First-principles data

| compound | space group | theory | unit cell volume (Z = 4) [Å³] |
|---|---|---|---|
| intermetallic Pt2Pd | No. 69 | DFT-HSE06 | 179.9 |